First-principles data

r2SCAN+rVV10 gives amorphous ZnO-SiO2-WO3 (20 mol% SiO2 and 20 mol% WO3, balance ZnO) (remark: a learned potential made the glass) a mean Born charge of O of -1.88 e, a mean Born charge of Si of 3.32 e, a mean Born charge of W of 5.03 e and a mean Born charge of Zn of 2.23 e.
r2SCAN+rVV10 predicts that amorphous HfO2-ZrO2-Y2O3 (32.4 mol% ZrO2 and 11.7 mol% Y2O3, balance HfO2) (remark: a learned potential made the glass) has a mean Born charge of Hf of 4.96 e, a mean Born charge of O of -2.51 e, a mean Born charge of Y of 3.93 e and a mean Born charge of Zr of 5.04 e.
r2SCAN+rVV10 predicts that amorphous Hf0.68Al0.2Zr0.12OxNy (N/(N+O) = 0.28) (remark: a learned potential made the glass) has a mean Born charge of Al of 3.02 e, a mean Born charge of Hf of 4.84 e, a mean Born charge of N of -3.12 e, a mean Born charge of O of -2.52 e and a mean Born charge of Zr of 4.97 e.
r2SCAN+rVV10 gives amorphous Ge25As14Se55Te6 (remark: a learned potential made the glass) a mean Born charge of As of 1.25 e, a mean Born charge of Ge of 2.39 e, a mean Born charge of Se of -1.35 e and a mean Born charge of Te of -0.45 e.
r2SCAN+rVV10 gives amorphous Ge38In10Se52 (remark: a learned potential made the glass) a mean Born charge of Ge of 2.17 e, a mean Born charge of In of 3.02 e and a mean Born charge of Se of -2.16 e.